Calculated properties

We ran GGA-PBEsol on Ag5PdSn2 (I4/mmm, No. 139) and found that its average linear CTE at 300 K is 19.57 ppm/K, its thermodynamic Grüneisen parameter γth at 300 K is 2.855, its heat capacity Cp at 300 K is 207.12 J/(mol K) and its entropy at 298.15 K is 360.64 J/(mol K).